First-principles data

With r²SCAN, we obtain for TiAu₂BaS₄ [I222] a unit cell volume (Z = 2) of 403.5 Å³.
Calculations on ordered Al₀.₇₅Ga₀.₂₅Sb₀.₅As₀.₅ [Fmm2] with MACE-MPA-0 (machine-learned potential) yield a unit cell volume of 846.5 Å³ and a number of atoms in the cell of 32.
Calculations on AlWO₄ [Cmmm] with r²SCAN yield a unit cell volume of 118.8 Å³, a number of formula units Z of 2 and a volume per atom of 9.897 Å³.
With PET-MAD-S 1.6 (machine-learned potential), we obtain for ordered Si₁.₅Ge₀.₅C [I-4m2] a unit cell volume of 157.3 Å³ and a number of atoms in the cell of 12.